Q: What does r²SCAN give for Ni2PdPt [P4mm] (remark: another spin order may be lower)?
A: The magnetic moment is 2.10 μB/formula unit.

Q: What does r²SCAN give for LaY2Co4Ga2 [C2/m]?
A: The magnetic moment is 5.11 μB/formula unit.